{"formula": "La23TcO24(SO)(O2)11", "sg": "Pm, monoclinic", "xc": "r2SCAN", "unit-cell volume [Å³]": 1121, "number of atoms in the cell": 72}
{"formula": "Na4Nb2SbAsO12", "sg": "C2, monoclinic", "xc": "r2SCAN", "unit-cell volume (40 atoms) [Å³]": 528.0}
{"formula": "W2Ru5Pt", "sg": "Amm2, orthorhombic", "xc": "HSE12", "unit-cell volume (16 atoms) [Å³]": 222.4}
{"formula": "ordered In0.2Ga0.8As0.8Sb0.2", "sg": "Imm2, orthorhombic", "xc": "r2SCAN", "unit-cell volume (20 atoms) [Å³]": 500.8}
{"formula": "BeHgS2", "sg": "Pmc21, orthorhombic", "xc": "SCAN+rVV10", "unit-cell volume [Å³]": 152.7, "number of atoms in the cell": 8}
{"formula": "rutile titanium dioxide", "sg": "P42/mnm, tetragonal", "xc": "PBE", "unit-cell volume [Å³]": 64.01, "number of formula units Z": 2}
{"formula": "TaRuAs", "sg": "F-43m, cubic", "xc": "PET-MAD-S 1.6+D3(BJ) (machine-learned potential)", "unit-cell volume [Å³]": 206.2, "number of formula units Z": 4}
{"formula": "Sn2GeSe6", "sg": "C2/m, monoclinic", "xc": "PBE+D3(BJ)", "unit-cell volume (18 atoms) [Å³]": 442.9}